{"formula": "baddeleyite-type TiO2", "sg": "P21/c", "xc": "GGA-PBEsol", "relative total energy (P42/nmc phase taken as zero) [meV/atom]": -91.70}